Simulation summary

Within r²SCAN, Sc4Mg3Ga (space group P4/mmm) is found to have a field gradient Vzz (Ga) of -3.08 ×10²¹ V/m², a field gradient's asymmetry (Ga) of 0.06, a quadrupole coupling size (Ga) of 12.7 MHz and a highest NQR line (Ga) of 6.37 MHz.
orthorhombic IrAsSe (space group Pca2_1) (T = 600 K) was studied in r²SCAN, where its lattice thermal conductivity within one 100 nm grain (a) equals 6.9 W/(m K), its lattice thermal conductivity within one 100 nm grain (b) equals 6.3 W/(m K) and its lattice thermal conductivity within one 100 nm grain (c) equals 7.2 W/(m K).